DFT results

1. hexagonal BaZnGe (No. 194): HSEsol wavenumber of the lowest-lying optical phonon at the Brillouin zone centre (negative if imaginary) 67.44 cm⁻¹
2. monoclinic Ir₂Sn₂SeS (No. 7), (010) biaxial strain, ε = -2.4%: HSE cell volume per atom 18.7 Å³ per atom
3. hexagonal CsMo₃Se₃ (No. 176): r2SCAN+rVV10 second-order elastic constant C11 40.7 GPa, second-order elastic constant C12 19.7 GPa, second-order elastic constant C13 12.7 GPa, second-order elastic constant C33 224 GPa, second-order elastic constant C44 15.4 GPa
4. tetragonal BaZnCm₂S₅ (No. 140): r²SCAN net magnetic moment 0.00 μB per formula unit
5. rhombohedral SnBiAs₂ (No. 160): r2SCAN+rVV10 average Bader charge of Sn 0.65 e, average Bader charge of Bi 0.55 e, average Bader charge of As -0.60 e
6. rhombohedral Ga₃Al₂P₄As (No. 160), lattice parameters set to Ga₃Al₂P₄Sb values: r²SCAN calculated smallest valence-to-conduction band gap at the same k-point 1.662 eV
7. Y3IrNi2 (P4/mmm): MACE-MPA-0 (machine-learned potential) (remark: without LO-TO splitting) top zone-centre optical mode 170 cm⁻¹
8. tetragonal Zn₄SbPI₂ (No. 121): r2SCAN+rVV10 cell volume per atom 27.6 Å³ per atom
9. Ti4IrCo (P4/mmm), (110) surface, 8.5 Å film: r2SCAN+rVV10 (remark: doubtful: it includes the strain energy of another functional's geometry) specific surface energy 2.46 J/m2
10. trigonal Cr₃TeI₇ (No. 156): HSE calculated energy band gap 1.28 eV
11. tetragonal Ce₂EuS₂F₄ (No. 139): r²SCAN size of the S NMR quadrupolar coupling CQ 4.01 MHz, S NQR frequency ν_NQR (highest line) 2.01 MHz, electric field gradient (EFG) Vzz at fluorine nuclei -1.80 ×10²¹ V/m², quadrupole asymmetry parameter for fluorine 0.25
12. cubic NiZnP (No. 216): r²SCAN second-order elastic constant C11 173 GPa, second-order elastic constant C12 129 GPa, second-order elastic constant C44 28.8 GPa
13. cubic LaPtAuIn (No. 216), 197Au Mössbauer spectroscopy: r²SCAN Au quadrupole splitting 0.00 mm/s
14. triclinic (OF₂)(SF₆) (No. 1): r2SCAN+rVV10 calculated smallest valence-to-conduction band separation at the same k-point 4.09 eV
15. ferroelectric orthorhombic HfO₂(110) contacted by bcc Cr(110): r2SCAN+rVV10 with HSE06 band edges (remark: this method failed a lab check: a barrier's change between two metals on one substrate) barrier height ΦBn 1.59 eV, barrier height ΦBp 4.45 eV
16. rhombohedral Li₃SbSe₃ (No. 161): HSE calculated smallest valence-to-conduction band separation at the same k-point 2.91 eV, bandgap calculated with spin–orbit coupling (SOC) 2.72 eV, calculated minimum direct band gap with spin-orbit coupling 2.88 eV